1. Cs5H3I2 [C2/m]: r²SCAN + spin-orbit coupling r2SCAN band gap with spin-orbit coupling 3.18 eV
2. Sr₄Rh₂HfO₉ [P321]: r²SCAN + spin-orbit coupling r2SCAN band gap with spin-orbit coupling 2.33 eV
3. ZrGeF₆ [P2/c]: r²SCAN + spin-orbit coupling r2SCAN band gap with spin-orbit coupling 4.84 eV
4. RaAu₂F₁₂ [P4̄m2]: r²SCAN + spin-orbit coupling r2SCAN band gap with spin-orbit coupling 2.35 eV